Calculations on monoclinic BiCo2BP2O10 (P2_1/m) with r²SCAN+U yield an rms displacement of B along the a axis at 298 K of 0.069 Å, an RMS atomic displacement (B, b axis, 298 K) of 0.072 Å, a B c-axis RMS displacement at 298 K of 0.071 Å, an rms displacement of P along the a axis at 298 K of 0.066 Å, an RMS atomic displacement (P, b axis, 298 K) of 0.059 Å and a P c-axis RMS displacement at 298 K of 0.063 Å.

Calculations on monoclinic ZrFe3Zn9 (C2/m) with r2SCAN meta-GGA yield a magnetic moment of 0.19 μB/atom.

With r²SCAN+rVV10, we obtain for triclinic C2H9N4NaO3S (P-1) a modulus of rigidity (G) of 8.7 GPa, a Young's modulus of 23.0 GPa, a lateral contraction ratio ν of 0.33, a density of 1.65 g/cm^3, a bulk modulus of 20.6 GPa and a universal elastic anisotropy index of 2.3.

Calculations on Lu6Co2Ga (Immm) with r2SCAN meta-GGA yield a number of electrons in occupied 4s states per Ga atom of 1.1, a centroid of the occupied Ga 4s PDOS (EF = 0) of -6.34 eV, a number of electrons in occupied 4p states per Ga atom of 2.6 and a centroid of the occupied Ga 4p PDOS (EF = 0) of -1.92 eV.

Calculations on orthorhombic Co2Pt (Cmcm) (uniaxial [100] strain of -3.6%) with GGA-PBEsol yield a longest center-to-vertex distance in the Co coordination polyhedron of 2.659 Å and a mean strain normal to the load axis of 1.318 %.

Calculations on orthorhombic ordered SnSe0.25S0.75 (Pmn2_1) with r²SCAN+rVV10 yield a cell volume per atom of 26.8 Å³/atom.

Calculations on LaZr2Ga2 (I4/mmm) with r2SCAN meta-GGA yield an average QTAIM atomic volume of La of 24.2 Å^3, an average QTAIM atomic volume of Zr of 20.7 Å^3 and an average QTAIM atomic volume of Ga of 27.2 Å^3.

Calculations on tetragonal Sb2CrO2Se3 (I4/mmm) with SevenNet-0 (machine-learned potential) yield a C44 of 11.35 GPa, a Poisson's ratio νH in the Hill approximation of 0.329, a longitudinal acoustic velocity (polycrystalline average) of 3.788 km s⁻¹, a S-wave velocity of the polycrystalline material of 1.915 km s⁻¹ and a θD from the mean sound velocity of 242.4 K.

With r2SCAN meta-GGA, we obtain for monoclinic Y4Co2Zn3 (P2/m) a stiffness coefficient c11 of 111 GPa, a stiffness coefficient c12 of 37.3 GPa, a stiffness coefficient c13 of 43.9 GPa, a stiffness coefficient c22 of 98.9 GPa, a stiffness coefficient c23 of 55.9 GPa and a stiffness coefficient c33 of 98.5 GPa.

With r²SCAN+U, we obtain for monoclinic FrCoVF6 (C2/m) an EFG tensor eigenvalue Vzz for Fr of -2.03 ×10²¹ V/m², a francium electric field gradient (EFG) asymmetry parameter of 0.51, an EFG tensor eigenvalue Vzz for Co of 8.97 ×10²¹ V/m², a cobalt electric field gradient (EFG) asymmetry parameter of 0.55, a magnitude of CQ(Co) of 91.1 MHz and a highest-frequency Co NQR line of 18.9 MHz.

Calculations on TeSbCl (P3m1) with rev-vdW-DF2 yield a calculated minimum direct energy gap of 0.884 eV.

With r²SCAN+rVV10, we obtain for triclinic Rb2VTe2S (P-1) an EFG tensor eigenvalue Vzz for V of 7.82 ×10²¹ V/m², a vanadium electric field gradient (EFG) asymmetry parameter of 0.29, a magnitude of CQ(V) of 9.83 MHz, a highest-frequency V NQR line of 2.09 MHz, an EFG tensor eigenvalue Vzz for S of -2.32 ×10²¹ V/m² and a sulfur electric field gradient (EFG) asymmetry parameter of 0.73.